Simulation summary

r²SCAN gives ordered Cd$_{0.125}$Zn$_{0.875}$Se (space group #216) a dE_g/dT due to thermal expansion at 300 K of -0.07 meV/K, a thermal-expansion term of the zero-point band-gap renormalisation of -15 meV and an implicit (lattice dilation) shift of E$_{g}$ at 300 K from its static-lattice value of -27 meV.
r²SCAN gives AgIn5Te4Se4 (space group P-42m) (remark: By 300 K the gap moves by over half of itself, which is too much for a theory of second order) an electron-phonon contribution to the band gap temperature coefficient at 300 K (fixed lattice) of -0.47 meV/K, a constant-volume zero-point band-gap renormalisation of -51 meV and a vibrational correction to the static bandgap at 300 K without lattice expansion of -166 meV.
r²SCAN gives ordered ZnSe$_{0.5}$S$_{0.5}$ (space group #160) a dE_g/dT due to thermal expansion at 300 K of -0.10 meV/K, a thermal-expansion term of the zero-point band-gap renormalisation of -21 meV and an implicit (lattice dilation) shift of E$_{g}$ at 300 K from its static-lattice value of -38 meV.
r²SCAN predicts that barium zirconium borate (space group #148) has an electron-phonon contribution to the band gap temperature coefficient at 300 K (fixed lattice) of -1.68 meV/K, a constant-volume zero-point band-gap renormalisation of -682 meV and a vibrational correction to the static bandgap at 300 K without lattice expansion of -1075 meV.